Calculated properties

A H interstitial in RuAsP<sub>3</sub> (#1) was studied in the study of a defect (r2SCAN+rVV10, against HSE06's band edges), where its defect formation enthalpy at mid-gap E<sub>F</sub> under the growth conditions most favourable to the defect equals 1.58 eV.
Within the study of a defect (r2SCAN, against HSE06's band edges), Ni substituting for Cu in Li<sub>6</sub>Cu<sub>4</sub>MgZn<sub>4</sub>Si<sub>5</sub>S<sub>20</sub> (#82) is found to have a defect formation enthalpy at mid-gap E<sub>F</sub> under the growth conditions most favourable to the defect of 0.76 eV.
Within the study of a defect (r2SCAN+rVV10, against HSE06's band edges), Rb substituting for Sr in Sr<sub>2</sub>AuP (#11) is found to have a defect formation enthalpy at mid-gap E<sub>F</sub> under the growth conditions most favourable to the defect of 1.08 eV.
A Cu interstitial in SrTa<sub>2</sub>As<sub>2</sub>O<sub>9</sub> (#166) was studied in the study of a defect (r2SCAN+rVV10, against HSE06's band edges), where its defect formation enthalpy at mid-gap E<sub>F</sub> under the growth conditions most favourable to the defect equals 0.65 eV and its mid-gap formation enthalpy ΔH<sub>f</sub> of the Cu interstitial (Δμ_Cu = 0 relative to the element) equals 0.65 eV.
Within the study of a defect (r2SCAN, against HSE06's band edges), V on Th's site in Th2Se5 (Pbcn) is found to have a defect formation enthalpy at mid-gap E<sub>F</sub> under the growth conditions most favourable to the defect of 1.39 eV.
Interstitial H in TlYS2 (R-3m) was studied in the study of a defect (r2SCAN+rVV10, against HSE06's band edges), where its defect formation enthalpy at mid-gap E<sub>F</sub> under the growth conditions most favourable to the defect equals 1.80 eV and its ΔE<sub>form</sub>(H_i, q = +1) at the VBM equals 1.13 eV.
Bi on Se's site in Cu2In2SeS3 (C2) was studied in the study of a defect (r2SCAN, against HSE06's band edges), where its defect formation enthalpy at mid-gap E<sub>F</sub> under the growth conditions most favourable to the defect equals 1.36 eV and its ΔH<sub>f</sub> of the defect at E<sub>F</sub> = E<sub>VBM</sub> + E<sub>g</sub>/2 on its energetically preferred site, in its most favorable growth limit equals 1.36 eV.
Within the study of a defect (r2SCAN, against HSE06's band edges), a H interstitial in Na<sub>2</sub>MgSbI (#129) is found to have a defect formation enthalpy at mid-gap E<sub>F</sub> under the growth conditions most favourable to the defect of 1.66 eV.
A K interstitial in Mg<sub>2</sub>GeSiN<sub>4</sub> (#31) was studied in the study of a defect (r2SCAN, against HSE06's band edges, with one trapped carrier's self-interaction removed), where its defect formation enthalpy at mid-gap E<sub>F</sub> under the growth conditions most favourable to the defect equals 7.35 eV.
Al substituting for Si in TiSi<sub>2</sub>O<sub>6</sub> (#15) was studied in the study of a defect (r2SCAN, against HSE06's band edges, with one trapped carrier's self-interaction removed), where its defect formation enthalpy at mid-gap E<sub>F</sub> under the growth conditions most favourable to the defect equals 0.98 eV.
Within the study of a defect (r2SCAN+rVV10, against HSE06's band edges, with one trapped carrier's self-interaction removed), Au substituting for Cd in CdZn<sub>4</sub>Te<sub>5</sub> (#156) is found to have a defect formation enthalpy at mid-gap E<sub>F</sub> under the growth conditions most favourable to the defect of 0.22 eV.
Within the study of a defect (r2SCAN+rVV10, against HSE06's band edges), P substituting for S in CsYCdS<sub>3</sub> (#63) is found to have a defect formation enthalpy at mid-gap E<sub>F</sub> under the growth conditions most favourable to the defect of 1.36 eV.
A H interstitial in tetragonal CdP<sub>2</sub> was studied in the study of a defect (r2SCAN, against HSE06's band edges), where its defect formation enthalpy at mid-gap E<sub>F</sub> under the growth conditions most favourable to the defect equals 1.50 eV.
P substituting for S in Mg<sub>4</sub>HgS<sub>5</sub> (#82) was studied in the study of a defect (r2SCAN, against HSE06's band edges), where its defect formation enthalpy at mid-gap E<sub>F</sub> under the growth conditions most favourable to the defect equals 2.67 eV.